{"formula": "NbSbO4", "sg": "Pna2_1, No. 33", "xc": "DFT (r2SCAN)", "unit-cell volume [Å³]": 326.6, "number of atoms in the cell": 24}
{"formula": "PbK2P4O12", "sg": "I-4, No. 82", "xc": "DFT (r2SCAN)", "conventional cell volume [Å³]": 566.2, "number of atoms in the cell": 38, "volume per atom [Å³]": 14.90}
{"formula": "Hf2CO", "sg": "I41/amd", "xc": "TM", "volume of the conventional unit cell (Z = 4) [Å³]": 191.3}
{"formula": "InAl3Ag4Te8", "sg": "C2, No. 5", "xc": "DFT (r2SCAN)", "unit-cell volume (32 atoms) [Å³]": 1008}